DFT results

When the cesium cerium selenide CsCe2Se5 [Cmcm, orthorhombic] is calculated with r²SCAN+rVV10, the electric field gradient (EFG) Vzz at cesium nuclei is 4.36 ×10²¹ V/m², the η of the EFG at Cs is 0.44, the Cs quadrupolar coupling magnitude is 0.362 MHz and the highest pure quadrupole resonance frequency of cesium is 0.076 MHz.
We ran r2SCAN on ScZnAlSn [Pmmm] and found that its electric field gradient (EFG) Vzz at tin nuclei is 15.5 ×10²¹ V/m² and its η of the EFG at Sn is 0.02.